First-principles data

Task: estimate the DFT (PBEsol) result for Mg₂Ge₂C₂SeS [Fmm2, No. 42].
Answer: unit-cell volume 556.5 Å³ and number of formula units Z 4

Task: estimate the DFT (r2SCAN) result for Sr₃Sn₂O₇ [I4/mmm, No. 139].
Answer: unit-cell volume 341.3 Å³ and number of atoms in the cell 24

Task: estimate the DFT (r2SCAN) result for BaCu4Ga4 [I4/m].
Answer: unit-cell volume (Z = 2) 326.0 Å³

Task: estimate the HSE03+SOC result for CaLaIrCu [P3m1].
Answer: unit-cell volume (4 atoms) 99.27 Å³ and volume per atom 24.82 Å³

Q: What does DFT (r2SCAN) give for Rb₂NaAl₆F₂₁ [C2, No. 5]?
A: The unit-cell volume is 783.6 Å³ and the number of atoms in the cell is 60.

Task: estimate the DFT-LDA result for VW2MoSi8 [P4/mmm].
Answer: unit-cell volume 155.3 Å³ and number of atoms in the cell 12

Q: What does DFT (PBEsol) give for In₂PSb [P3m1, No. 156]?
A: The unit-cell volume is 119.3 Å³, the number of formula units Z is 1 and the volume per atom is 29.83 Å³.

Task: estimate the r²SCAN+rVV10 result for Cs₂NiI₆ [P3̄m1, No. 164].
Answer: unit-cell volume 355.0 Å³ and number of atoms in the cell 9

Q: What does DFT (r2SCAN) give for Ba₄Tl₃InSb₄ [Cm, No. 8]?
A: The unit-cell volume is 930.4 Å³ and the number of atoms in the cell is 24.

Task: estimate the r²SCAN+rVV10 result for Sr₂PI [R3̄m, No. 166].
Answer: unit-cell volume (hexagonal axes, Z = 3) 409.6 Å³

Q: What does WC give for YZn₄Ag [F4̄3m, No. 216]?
A: The unit-cell volume is 400.1 Å³ and the number of formula units Z is 4.

Q: What does r²SCANh give for Ag₂V₂O₇ [P1̄, No. 2]?
A: The unit-cell volume is 306.5 Å³, the number of formula units Z is 2 and the volume per atom is 13.93 Å³.

Task: estimate the DFT (PBE) result for LaYRu6Sn4 [P6/mmm].
Answer: unit-cell volume (Z = 1) 240.7 Å³

Task: estimate the HSE06+D3 result for CsAgTe [P4/nmm].
Answer: unit-cell volume (Z = 2) 195.8 Å³

Q: What does SevenNet-l3i5 (machine-learned potential) give for CoCuAl3 [R3m]?
A: The unit-cell volume (hexagonal axes) is 210.2 Å³ and the number of formula units Z is 3.

Q: What does DFT (PBEsol) give for BaSr₂Hf₃O₉ [P4/mmm, No. 123]?
A: The unit-cell volume (15 atoms) is 208.7 Å³ and the volume per atom is 13.91 Å³.